CaMoO3 in No. 62
functional: r2SCAN
smallest principal value of ħω_p: 0.57 eV
Ep,mid/Ep,max of the three principal plasma energies: 0.16
solar absorptance αs (flat surface): 60 %
luminous transmittance in daylight (10 nm film): 68 %
localized surface plasmon resonance quality factor −ε1/ε2 at 633 nm: 0.00
reflectance at 633 nm: 41 %

SrLa4ON4 in No. 87
functional: r2SCAN
remark: has imaginary modes; without LO-TO splitting
top zone-centre optical mode: 402 cm-1

CaYPt4Sn2 in No. 187, (11-20) slab, 11.3 Å thick film
functional: HSE06
density of states N(E) averaged over approximately EF ± 0.2 eV: 0.410 states/eV per atom

KNa2FeH6 in No. 2
functional: r2SCAN
calculated bandgap: 1.26 eV

Sr4MgAg3 in No. 25
functional: r2SCAN
remark: metallic, and in good metals electrons carry most of the heat
ratio of bulk to shear moduli (K/G): 2.19
longitudinal wave speed cL: 3.14 km/s
shear-wave speed cs: 1.67 km/s
mean sound speed: 1.87 km/s
θD: 172 K
minimum lattice thermal conductivity κ_min: 0.35 W/mK

MgZn7Se8 in No. 216, (110) slab, MgZn3Se4 termination above Zn4Se4, from the bulk band edges
functional: HSE06
E_vac − E_VBM: 6.31 eV

SrCu3Si2 in No. 12, (001) slab
functional: r2SCAN
work function: 1.99 eV

Nb6Mo5Cr in No. 71
functional: r2SCAN
N(EF): 0.61 per eV per atom